MgY2Te4 in R-3m, no. 166 (in the MgBi2Te4 lattice) was studied in PET-MAD-S 1.6+D3(BJ) (machine-learned potential), where its isotropic shear modulus μ (Hill approximation) equals 17.02 GPa, its Young's modulus E in the Hill approximation equals 42.47 GPa, its second-order elastic constant C11 equals 68.64 GPa, its second-order elastic constant C12 equals 16.58 GPa, its second-order elastic constant C13 equals 13.03 GPa and its second-order elastic constant C33 equals 39.74 GPa. Bi2S2ICl in P3m1, no. 156 was studied in PET-MAD-S 1.6+D3(BJ) (machine-learned potential), where its isotropic shear modulus μ (Hill approximation) equals 12.95 GPa, its Young's modulus E in the Hill approximation equals 32.98 GPa, its second-order elastic constant C11 equals 58.26 GPa, its second-order elastic constant C12 equals 23.00 GPa, its second-order elastic constant C13 equals 11.95 GPa and its second-order elastic constant C33 equals 27.58 GPa. Within SevenNet-l3i5 (machine-learned potential), Mg3Zn2Se5 in I-4m2, no. 119 is found to have an isotropic shear modulus μ (Hill approximation) of 16.77 GPa, a Young's modulus E in the Hill approximation of 44.95 GPa, a second-order elastic constant C11 of 74.47 GPa, a second-order elastic constant C12 of 24.61 GPa, a second-order elastic constant C13 of 40.30 GPa and a second-order elastic constant C33 of 61.24 GPa. Within PET-OMAD-S (machine-learned potential), CdZnHg2Se3Te in Cm is found to have an isotropic shear modulus μ (Hill approximation) of 16.12 GPa, a Young's modulus E in the Hill approximation of 43.62 GPa, a max. Γ phonon freq. (computed cell) of 194.8 cm^-1, an enthalpy of mixing ΔH_mix from the R3m end members CdHg3Se3Te and CdZn3Se3Te of 3.355 meV per atom, a Poisson's ratio from the Hill-averaged bulk and shear moduli of 0.353 and a speed of sound (longitudinal, polycrystalline) of 3.201 km/s. Within PBEsol, In6P2AsSb3 in P3m1, no. 156 is found to have an isotropic shear modulus μ (Hill approximation) of 23.52 GPa, a Young's modulus E in the Hill approximation of 61.02 GPa, a second-order elastic constant C11 of 83.48 GPa, a second-order elastic constant C12 of 35.91 GPa, a second-order elastic constant C13 of 28.10 GPa and a second-order elastic constant C33 of 100.4 GPa. Within PET-OMAD-S (machine-learned potential), Cd4Pt2InAl in P-6m2, no. 187 is found to have an isotropic shear modulus μ (Hill approximation) of 38.14 GPa, a Young's modulus E in the Hill approximation of 102.6 GPa, a second-order elastic constant C11 of 174.8 GPa, a second-order elastic constant C12 of 106.1 GPa, a second-order elastic constant C13 of 64.41 GPa and a second-order elastic constant C33 of 174.6 GPa. CuAg3Cd2Si2S4Te4 in C2, no. 5 was studied in PET-OMAD-S+D3(BJ) (machine-learned potential), where its isotropic shear modulus μ (Hill approximation) equals 16.18 GPa, its Young's modulus E in the Hill approximation equals 44.56 GPa, its max. Γ phonon freq. (computed cell) equals 467.1 cm^-1, its enthalpy of mixing ΔH_mix from the Fmm2 end members Cu2CdSiS2Te2 and Ag2CdSiS2Te2 equals 2.472 meV per atom, its Poisson's ratio from the Hill-averaged bulk and shear moduli equals 0.377 and its speed of sound (longitudinal, polycrystalline) equals 3.811 km/s. NaAgSe in P63/mmc was studied in PBEsol, where its isotropic shear modulus μ (Hill approximation) equals 13.80 GPa, its Young's modulus E in the Hill approximation equals 36.74 GPa, its second-order elastic constant C11 equals 97.75 GPa, its second-order elastic constant C12 equals 68.03 GPa, its second-order elastic constant C13 equals 19.81 GPa and its second-order elastic constant C33 equals 24.46 GPa. Within MACE-MPA-0 (machine-learned potential), AuMnS2 in C2/c, no. 15 is found to have an isotropic shear modulus μ (Hill approximation) of 21.43 GPa, a Young's modulus E in the Hill approximation of 51.68 GPa, a Poisson's ratio from the Hill-averaged bulk and shear moduli of 0.206, a speed of sound (longitudinal, polycrystalline) of 2.911 km/s, a v_t (polycrystal) of 1.772 km/s and a θ_D from the mean sound velocity of 217.5 K. Within PET-OMat-S (machine-learned potential), ZrNb3C2N2 in P4/mmm, no. 123 is found to have an isotropic shear modulus μ (Hill approximation) of 155.4 GPa, a Young's modulus E in the Hill approximation of 391.2 GPa, a second-order elastic constant C11 of 545.3 GPa, a second-order elastic constant C12 of 127.0 GPa, a second-order elastic constant C13 of 123.5 GPa and a second-order elastic constant C33 of 598.9 GPa. Sn3PbGe2Si2 in C2, no. 5 was studied in PET-OMAD-S (machine-learned potential), where its isotropic shear modulus μ (Hill approximation) equals 23.23 GPa, its Young's modulus E in the Hill approximation equals 60.58 GPa, its max. Γ phonon freq. (computed cell) equals 346.6 cm^-1, its enthalpy of mixing ΔH_mix from the I212121 end members Sn2GeSi and Pb2GeSi equals -0.182 meV per atom, its Poisson's ratio from the Hill-averaged bulk and shear moduli equals 0.304 and its speed of sound (longitudinal, polycrystalline) equals 3.818 km/s. Ba2ScNaO4 in P4/mmm, no. 123 was studied in PBEsol, where its isotropic shear modulus μ (Hill approximation) equals 23.53 GPa, its Young's modulus E in the Hill approximation equals 63.61 GPa, its second-order elastic constant C11 equals 164.9 GPa, its second-order elastic constant C12 equals 39.47 GPa and its second-order elastic constant C13 equals 28.58 GPa. Within PET-OMat-S (machine-learned potential), Zr2NiZn3 in P63/mmc, no. 194 is found to have an isotropic shear modulus μ (Hill approximation) of 52.84 GPa, a Young's modulus E in the Hill approximation of 137.0 GPa, a second-order elastic constant C11 of 165.3 GPa, a second-order elastic constant C12 of 79.64 GPa, a second-order elastic constant C13 of 80.05 GPa and a second-order elastic constant C33 of 202.2 GPa. Within PET-MAD-S 1.6 (machine-learned potential), Ca2ZnAl6 in C2/m, no. 12 is found to have an isotropic shear modulus μ (Hill approximation) of 29.87 GPa, a Young's modulus E in the Hill approximation of 76.48 GPa, a Poisson's ratio from the Hill-averaged bulk and shear moduli of 0.280, a speed of sound (longitudinal, polycrystalline) of 5.870 km/s, a v_t (polycrystal) of 3.243 km/s and a θ_D from the mean sound velocity of 396.5 K. La2CoAlO6 in R-3, no. 148 was studied in MACE-MPA-0 (machine-learned potential), where its isotropic shear modulus μ (Hill approximation) equals 31.34 GPa, its Young's modulus E in the Hill approximation equals 87.43 GPa, its second-order elastic constant C11 equals 218.6 GPa, its second-order elastic constant C12 equals 111.9 GPa, its second-order elastic constant C13 equals 81.45 GPa and its second-order elastic constant C33 equals 260.8 GPa. Within PET-OMat-S (machine-learned potential), CdSn2Se2Te in I4/mmm is found to have an isotropic shear modulus μ (Hill approximation) of 16.83 GPa, a Young's modulus E in the Hill approximation of 44.84 GPa, a Poisson's ratio from the Hill-averaged bulk and shear moduli of 0.332, a speed of sound (longitudinal, polycrystalline) of 3.279 km/s, a v_t (polycrystal) of 1.645 km/s and a θ_D from the mean sound velocity of 180.3 K.